1. chalcopyrite BeSiN2 (space group I-42d), wavelength: 589: HSE 589 nm refractive index calculated with the HSE06 hybrid functional 2.03, optical birefringence at a wavelength of 589 nm based on the HSE06 electronic structure 0.001